rhombohedral Sr4CoO6 (#167) was studied in DFT-HSE06, where its computed E_gap equals 2.8 eV. Within DFT-r2SCAN, InAlN2 (Pna21) is found to have a formation energy of -0.9 eV per atom. orthorhombic SrFeAl4 (#51) was studied in DFT-r2SCAN, where its density of states at the Fermi level equals 0.31 per eV per atom. Within DFT-HSE06, V_S in orthorhombic Cd2ZnS3 (#44) (site 2b at 0 0.5 0.72) (remark: further charges may be stable) is found to have a transition level (2+/0) above E_v of 1.56 eV and a transition level (2+/0) below E_c of 0.81 eV. Within DFT-r2SCAN, La8Pd4O21 (P63cm) is found to have an average Bader charge of La of 2.17 e, an average Bader charge of Pd of 1.49 e and an average Bader charge of O of -1.11 e. Within PET-MAD-S 1.6 (machine-learned potential), monoclinic BaCaPt4Bi2Sb2 (#11) (2 + 2 superlattice) is found to have an incompressibility of 83 GPa. orthorhombic LaLuCo2Si2 (#74) (-2.4% uniaxial strain along [100]) was studied in DFT-r2SCAN (remark: doubtful: two programs disagree under PBEsol), where its unit cell dimension b equals 5.440 Å, its unit-cell edge length c equals 15.24 Å, its shortest La–neighbor distance in the first coordination shell equals 2.971 Å and its average Poisson strain equals 0.744 %. GaAs (P42/mnm) was studied in r2SCAN+rVV10, where its Ga 4s PDOS per atom integrated over occupied states equals 1.1, its occupied Ga 4s band centre relative to the VBM equals -6.99 eV, its Ga 4p PDOS per atom integrated over occupied states equals 1.8, its As 4s PDOS per atom integrated over occupied states equals 1.4, its occupied As 4s band centre relative to the VBM equals -11.00 eV and its As 4p PDOS per atom integrated over occupied states equals 3.6. trigonal BaHfV2O8 (#164) (+2% biaxial strain in the (10-10) plane) was studied in DFT-PBEsol, where its frequency of the lowest Γ-point optical mode (negative values denote imaginary frequencies) equals -25.69 1/cm, its ⟨ε_∞⟩ equals 3.881 and its zero-frequency electronic refractive index (directional average) equals 1.970. Within DFT-HSE06, monoclinic CsInCl2 (#12) is found to have a computed smallest valence-to-conduction band separation at the same k-point of 3.43 eV and a computed E_g (with SOC) of 3.39 eV. Within DFT-r2SCAN, a (201) slab of orthorhombic ScTi3N4 (#65) (terminated by ScTi3N4 over ScTi3N4) is found to have a WF of 2.5 eV. Cs2LiPO4 (Cmc21) was studied in DFT-r2SCAN, where its specific heat capacity at constant volume c_V (T = 298 K) equals 0.401 J g⁻¹ K⁻¹. Within r2SCAN+rVV10, tetragonal SrCaSb (#139) (at 600 K) is found to have a cutoff frequency for 50% of the phonon heat transport in 100 nm grains of 68 1/cm and a cutoff frequency for 90% of the phonon heat transport in 100 nm grains of 172 1/cm. Y3InTe (P21/m) was studied in r2SCAN+rVV10, where its L* value equals 70, its a* equals 2, its CIE 1976 b* coordinate equals 1 and its CIELAB chroma equals 3. AsPO5 (C2/c) was studied in DFT-r2SCAN, where its ratio of bulk to shear moduli (K/G) equals 1.69, its P-wave velocity V_P equals 7.63 km s⁻¹, its shear wave velocity equals 4.39 km s⁻¹, its mean sound velocity v_m equals 4.87 km s⁻¹, its Debye characteristic temperature equals 660 K and its minimum lattice contribution to the thermal conductivity equals 1.9 W/(m·K). orthorhombic RbDy2Ag3Te5 (#63) was studied in r2SCAN+rVV10 (remark: 4f levels left out), where its formation energy relative to the convex hull equals 0.0 meV/atom, its mass per unit volume equals 6.90 g/cm3 and its DFT+SOC formation energy equals -1.018 eV per atom.